Calculated properties

At the HISS+SOC level, K3AuI2 [I4/mmm] shows a cell volume of 522.3 Å³ and a number of formula units Z of 2. According to r²SCAN, PbI2 (lead(II) iodide) [#194] has a conventional cell volume of 266.8 Å³ and a number of formula units Z of 2. According to r2SCAN+D4, Nd3Ga3Ge2O10S3 [#190] has a cell volume of 638.8 Å³ and a number of formula units Z of 2. At the r2SCAN+rVV10 level, CsNaP2 [P212121] shows a conventional cell volume of 456.8 Å³, a number of formula units Z of 4 and a volume per atom of 28.55 Å³. At the PET-OMAD-S (machine-learned potential) level, Ti2Re [#164] shows a conventional cell volume of 45.42 Å³ and a number of atoms in the cell of 3. According to BEEF-vdW, Cs2HgSe2 [#55] has a volume of the unit cell of 451.5 Å³ and a number of atoms in the cell of 10. At the revPBE+D3(BJ) level, CuAu-ordered Ga2AsP shows a unit cell volume (4 atoms) of 84.77 Å³. At the HSE level, SrCaAu2Zn2 [C2/m] shows a unit cell volume of 288.8 Å³, a number of atoms in the cell of 12 and a volume per atom of 24.06 Å³. According to r²SCAN, FeS (iron(II) sulfide) [#150] has a cell volume (12 atoms) of 179.9 Å³. At the MACE-MPA-0 (machine-learned potential) level, TaP4 [#123] shows a volume of the unit cell (5 atoms) of 83.81 Å³. According to GGA-PBE, Pb3CdS4 [#166] has a volume of the unit cell (hexagonal axes, 24 atoms) of 618.9 Å³. According to WC, NaZnH3 [Pm-3m] has a unit cell volume of 48.45 Å³ and a number of formula units Z of 1. At the PET-OMat-S (machine-learned potential) level, ZrNi2Cu3 [#191] shows a volume of the unit cell of 80.50 Å³ and a number of atoms in the cell of 6. At the TPSS level, fluorite-type lutetium dihydride shows a unit-cell volume (12 atoms) of 112.3 Å³ and a volume per atom of 9.358 Å³. At the r2SCAN+rVV10 level, Ca2Rh3Pt2B4 [#69] shows a conventional cell volume of 610.4 Å³, a number of formula units Z of 4 and a volume per atom of 13.87 Å³. At the GGA-PBEsol level, Nb3MoRu2 [#65] shows a volume of the conventional unit cell (Z = 2) of 188.5 Å³. According to r2SCAN+rVV10, Ag3CdIn4 [#139] has a conventional cell volume (Z = 2) of 333.4 Å³ and a volume per atom of 20.84 Å³. According to GFN1-xTB (tight binding), GeSi3 [Cmcm] has a unit cell volume of 361.2 Å³ and a number of formula units Z of 4. According to PET-MAD-S 1.6 (machine-learned potential), Cs2K3LiF6 [#5] has a unit cell volume (24 atoms) of 492.1 Å³. According to OFR2, MoCu2Au2 [P-3m1] has a cell volume V of 74.28 Å³ and a number of formula units Z of 1. According to HSE, SrNiSO6 [#149] has a cell volume V (9 atoms) of 101.9 Å³. At the r²SCAN level, NbZr4N5 [#71] shows a volume of the conventional unit cell of 235.8 Å³, a number of atoms in the cell of 20 and a volume per atom of 11.79 Å³. At the LAK level, Ca2ScTaO6 [#123] shows a unit cell volume (Z = 1) of 131.5 Å³. According to r2SCAN+rVV10, InAl3Te4 [#186] has a unit cell volume (16 atoms) of 517.0 Å³. At the SevenNet-0 (machine-learned potential) level, PbSnTe2 [#160] shows a conventional cell volume (hexagonal axes, Z = 3) of 416.5 Å³ and a volume per atom of 34.71 Å³. According to GGA-PBE, RbSrCl3 [#127] has a unit cell volume of 350.6 Å³, a number of formula units Z of 2 and a volume per atom of 35.06 Å³. According to r2SCAN+rVV10, C14H10FNO2 [#4] has a volume of the unit cell of 516.9 Å³ and a number of atoms in the cell of 56. According to PET-OMat-S (machine-learned potential), Hf4AlGaN2 [#10] has a conventional cell volume of 125.9 Å³ and a number of formula units Z of 1. According to SevenNet-0 (machine-learned potential), TiMoC [#166] has a conventional cell volume (hexagonal axes) of 229.9 Å³ and a number of formula units Z of 6. According to AM05, B2 TiRu [#221] has a unit cell volume (2 atoms) of 28.20 Å³ and a volume per atom of 14.10 Å³. According to rev-vdW-DF2, nitratine (sodium nitrate) [#167] has a unit cell volume (hexagonal axes) of 372.6 Å³ and a number of formula units Z of 6. According to GGA-PBEsol, Ni3TeO6 (nickel orthotellurate) [#146] has a volume of the unit cell (hexagonal axes) of 305.8 Å³ and a number of atoms in the cell of 30.